DFT results

Q: What does r²SCAN give for Ni4ScLu [F-43m]?
A: The cell volume (Z = 4) is 332.2 Å³.

Q: What does r2SCAN+rVV10 give for plumbous iodide (PbI2) [Fm-3m]?
A: The cell volume is 485.6 Å³ and the number of formula units Z is 4.

Q: What does PET-OMat-S (machine-learned potential) give for Pb2Si11C [Imm2]?
A: The cell volume is 589.6 Å³, the number of formula units Z is 2 and the volume per atom is 21.06 Å³.

Q: What does r2SCAN+rVV10 give for Ni6SiTe2 [I4mm]?
A: The cell volume (18 atoms) is 250.4 Å³.

Q: What does PET-OMAD-S (machine-learned potential) give for ordered GeS0.25Se0.25Te0.5 [C2/m]?
A: The cell volume is 366.7 Å³, the number of atoms in the cell is 16 and the volume per atom is 22.92 Å³.

Q: What does optB86b-vdW give for chalcopyrite FeAgSe2 [I-42d]?
A: The cell volume (16 atoms) is 374.9 Å³.

Q: What does PBEsol give for chalcopyrite SnMgP2?
A: The cell volume (16 atoms) is 396.6 Å³.

Q: What does r2SCAN+rVV10 give for Cu3LaSb2 [Cmcm]?
A: The cell volume (24 atoms) is 477.4 Å³.

Q: What does BLYP give for CaZn3O4 [P-4m2]?
A: The cell volume (Z = 1) is 111.1 Å³.

Q: What does r²SCAN give for Mg3Y3RhCuZn [P-62c]?
A: The cell volume (Z = 2) is 384.8 Å³.

Task: estimate the r²SCAN result for Ta8BP3 [P422].
Answer: cell volume 180.0 Å³ and number of atoms in the cell 12

Task: estimate the PET-OMat-S+D3(BJ) (machine-learned potential) result for AuKC2 [P4/mmm].
Answer: cell volume 93.15 Å³ and number of formula units Z 1

Task: estimate the r²SCAN result for In2LiSbO6 [Pmn2_1].
Answer: cell volume 244.2 Å³ and number of atoms in the cell 20

Q: What does r²SCAN give for BiSbS3 [R3m]?
A: The cell volume (hexagonal axes, 15 atoms) is 395.4 Å³ and the volume per atom is 26.36 Å³.

Task: estimate the EAM (force field) result for L12 Ni3Fe [Pm-3m].
Answer: cell volume (Z = 1) 44.40 Å³

Task: estimate the r2SCAN+rVV10 result for PbCa3Sr3S8 [R-3m].
Answer: cell volume (hexagonal axes) 1182 Å³ and number of formula units Z 3

Q: What does rev-vdW-DF2 give for GeAsF5 [P1]?
A: The cell volume is 222.7 Å³ and the number of atoms in the cell is 14.

Q: What does PW91 give for palladium (Pd)?
A: The cell volume (4 atoms) is 61.36 Å³.

Task: estimate the r2SCAN+rVV10 result for Sc3Ag2AsTe4 [R-3m].
Answer: cell volume (hexagonal axes) 1483 Å³ and number of atoms in the cell 60

Task: estimate the r²SCAN result for ordered Mg0.5Hg0.5Te [R3m].
Answer: cell volume (hexagonal axes) 415.4 Å³ and number of atoms in the cell 12

Q: What does SevenNet-l3i5 (machine-learned potential) give for La6As3BiSb2 [C2/m]?
A: The cell volume (24 atoms) is 785.8 Å³.

Q: What does PET-OMAD-S (machine-learned potential) give for zinc gallium sulfide (ZnGa2S4) [Aem2]?
A: The cell volume is 571.7 Å³ and the number of atoms in the cell is 28.

Task: estimate the r²SCAN result for La4Tc3O12 [R-3].
Answer: cell volume (hexagonal axes, 57 atoms) 726.2 Å³

Task: estimate the r²SCAN result for BeAl2SiO6 [Pnma].
Answer: cell volume 320.4 Å³, number of formula units Z 4 and volume per atom 8.010 Å³

Task: estimate the r²SCAN result for Au2Ag3Sc4 [P-3m1].
Answer: cell volume 175.2 Å³, number of formula units Z 1 and volume per atom 19.47 Å³

Q: What does r²SCAN give for Tc2LaBa3O9 [P6_3/mmc]?
A: The cell volume is 465.9 Å³ and the number of formula units Z is 2.

Q: What does PBEsol give for Cd2K2F2BrCl3 [Pm]?
A: The cell volume (Z = 1) is 265.2 Å³.

Q: What does PBEsol give for Cu2Au5CoSc8 [I4/mmm]?
A: The cell volume (32 atoms) is 570.9 Å³.

Q: What does r²SCAN give for SnBa3S5 [P4/ncc]?
A: The cell volume is 1054 Å³ and the number of formula units Z is 4.

Q: What does HSE06 give for TlRb2H3S3 [Cm]?
A: The cell volume is 476.6 Å³, the number of formula units Z is 2 and the volume per atom is 26.48 Å³.

Q: What does CHGNet 0.3.0 (machine-learned potential) give for M'-yttrium orthotantalate?
A: The cell volume is 152.2 Å³ and the number of formula units Z is 2.

Task: estimate the PBEsol result for AuIF6 [Immm].
Answer: cell volume 337.3 Å³ and number of formula units Z 2